Q: What does r2SCAN meta-GGA give for Hf2Pd3 (Cmcm)?
A: The resistivity times mean free path along worst axis is 23.8 ×10⁻¹⁶ Ω m².

Q: What does r2SCAN meta-GGA give for BaAuSn3 (I4mm)?
A: The resistivity times mean free path along worst axis is 75.4 ×10⁻¹⁶ Ω m².

Q: What does r2SCAN meta-GGA give for Ba2PtIn2 (C2/m)?
A: The resistivity times mean free path along worst axis is 61.9 ×10⁻¹⁶ Ω m².

Task: estimate the r2SCAN meta-GGA result for SrPd4As6 (C2/c).
Answer: resistivity times mean free path along worst axis 780 ×10⁻¹⁶ Ω m²

Q: What does r2SCAN meta-GGA give for Cu2GaSe3 (Imm2)?
A: The resistivity times mean free path along worst axis is 30.7 ×10⁻¹⁶ Ω m².

Task: estimate the r2SCAN meta-GGA result for Mg4Pd2Ga3 (C2/m).
Answer: resistivity times mean free path along worst axis 20.9 ×10⁻¹⁶ Ω m²

Q: What does r2SCAN meta-GGA give for Cr2Ni6Ir (Fmmm)?
A: The resistivity times mean free path along worst axis is 19.2 ×10⁻¹⁶ Ω m².

Q: What does r2SCAN meta-GGA give for Sc5Ti (Cmmm)?
A: The resistivity times mean free path along worst axis is 35.5 ×10⁻¹⁶ Ω m² and the spin polarisation of current is -29 %.

Q: What does r2SCAN meta-GGA give for Ta3NiB3 (Cmcm)?
A: The resistivity times mean free path along worst axis is 17.9 ×10⁻¹⁶ Ω m².

Task: estimate the r2SCAN meta-GGA result for La2Ni5Cu12 (R-3m).
Answer: resistivity times mean free path along worst axis 21.2 ×10⁻¹⁶ Ω m² and spin polarisation of current 23 %

Task: estimate the r2SCAN meta-GGA result for CoNiCu2 (R3m).
Answer: resistivity times mean free path along worst axis 12.3 ×10⁻¹⁶ Ω m² and spin polarisation of current 55 %

Task: estimate the r2SCAN+rVV10 result for Ca2IrAl (R3m).
Answer: resistivity times mean free path along worst axis 19.1 ×10⁻¹⁶ Ω m²

Task: estimate the r2SCAN meta-GGA result for Mg2Pd5Sn (Pbam).
Answer: resistivity times mean free path along worst axis 29.8 ×10⁻¹⁶ Ω m²

Task: estimate the r2SCAN meta-GGA result for YPd3P2 (C2/m).
Answer: resistivity times mean free path along worst axis 45.4 ×10⁻¹⁶ Ω m²

Task: estimate the r2SCAN meta-GGA result for SrMgAgAl2 (Imm2).
Answer: resistivity times mean free path along worst axis 15.2 ×10⁻¹⁶ Ω m²

Task: estimate the r2SCAN meta-GGA result for NiPdAl (P4/nmm).
Answer: resistivity times mean free path along worst axis 11.9 ×10⁻¹⁶ Ω m²